{"formula": "trigonal Br6MnPuTl", "sg": "P-31c, #163", "xc": "r²SCAN+U", "unit-cell volume [Å³]": 651.1, "number of formula units Z": 2, "volume per atom [Å³]": 36.17}
{"formula": "monoclinic NO4Sc6", "sg": "C2, #5", "xc": "DFT-PBEsol", "unit-cell volume [Å³]": 262.1, "number of formula units Z": 2}
{"formula": "Pt3Ag", "sg": "I4/mmm", "xc": "DFT-HSE06", "unit-cell volume [Å³]": 124.6, "number of atoms in the cell": 8, "volume per atom [Å³]": 15.57}
{"formula": "PbAs2S4", "sg": "R-3m", "xc": "DFT (LDA)", "unit-cell volume (hexagonal axes, Z = 3) [Å³]": 432.8}
{"formula": "CuAgO2", "sg": "Pmna", "xc": "MACE-MPA-0 (machine-learned potential)", "unit-cell volume [Å³]": 103.5, "number of formula units Z": 2}
{"formula": "tetragonal Ca2Ge3IrNi4", "sg": "P-4m2, #115", "xc": "DFT-r2SCAN", "unit-cell volume (10 atoms) [Å³]": 159.9, "volume per atom [Å³]": 15.99}
{"formula": "BaPdPt2O6", "sg": "Cmmm", "xc": "DFT-HSE06", "unit-cell volume [Å³]": 253.1, "number of atoms in the cell": 20, "volume per atom [Å³]": 12.66}
{"formula": "LiAu5", "sg": "F-43m", "xc": "PET-OMat-S (machine-learned potential)", "unit-cell volume (Z = 4) [Å³]": 464.7}
{"formula": "tetragonal BaCu3Te3", "sg": "P4/nmm, #129", "xc": "DFT-r2SCAN", "unit-cell volume [Å³]": 350.8, "number of atoms in the cell": 14}
{"formula": "cubic CoNiSc2", "sg": "Fm-3m, #225", "xc": "DFT-PBE", "unit-cell volume (Z = 4) [Å³]": 248.5, "volume per atom [Å³]": 15.53}
{"formula": "monoclinic Au7Pd5", "sg": "C2/m, #12", "xc": "PET-OMat-S (machine-learned potential)", "unit-cell volume (24 atoms) [Å³]": 403.5, "volume per atom [Å³]": 16.81}
{"formula": "Cs3La3TeS5", "sg": "Cm", "xc": "DFT-PBEsol", "unit-cell volume (24 atoms) [Å³]": 794.8}
{"formula": "cubic Fe4LiNa3O8", "sg": "P4332, #212", "xc": "r²SCAN+U", "unit-cell volume (64 atoms) [Å³]": 650.2}
{"formula": "trigonal Cd3S4Zn", "sg": "P3m1, #156", "xc": "DFT-r2SCAN", "unit-cell volume [Å³]": 191.2, "number of atoms in the cell": 8}
{"formula": "triclinic LiB5CH5", "sg": "P-1, #2", "xc": "DFT-r2SCAN", "unit-cell volume [Å³]": 247.0, "number of atoms in the cell": 24, "volume per atom [Å³]": 10.29}
{"formula": "monoclinic Cu2NiO5Si", "sg": "C2/m, #12", "xc": "DFT-r2SCAN", "unit-cell volume (Z = 4) [Å³]": 403.2}
{"formula": "rhombohedral CSiTaTi", "sg": "R3m, #160", "xc": "revTPSS", "unit-cell volume (hexagonal axes, Z = 3) [Å³]": 160.1}
{"formula": "cubic CoPd7", "sg": "Fm-3m, #225", "xc": "DFT-HSE06", "unit-cell volume [Å³]": 472.8, "number of formula units Z": 4, "volume per atom [Å³]": 14.78}
{"formula": "monoclinic B4Fe2MnPt", "sg": "Pm, #6", "xc": "MACE-MPA-0 (machine-learned potential)", "unit-cell volume [Å³]": 69.04, "number of atoms in the cell": 8, "volume per atom [Å³]": 8.630}
{"formula": "tetragonal BrClIn2", "sg": "P4/mmm, #123", "xc": "WC", "unit-cell volume [Å³]": 110.6, "number of atoms in the cell": 4}
{"formula": "YPd2Zn", "sg": "Pmma", "xc": "DFT-r2SCAN", "unit-cell volume (Z = 2) [Å³]": 150.6}
{"formula": "Pt2MoS4Se2", "sg": "P-6m2", "xc": "GFN1-xTB (tight binding)", "remark": "doubtful: this method may have relaxed the cell to another structure than the given one", "unit-cell volume (9 atoms) [Å³]": 155.1}
{"formula": "orthorhombic B3N4Sc", "sg": "Pmm2, #25", "xc": "DFT (LDA)", "unit-cell volume (8 atoms) [Å³]": 79.28}
{"formula": "trigonal GeS7SbSc3", "sg": "P3m1, #156", "xc": "rVV10", "unit-cell volume [Å³]": 266.9, "number of formula units Z": 1}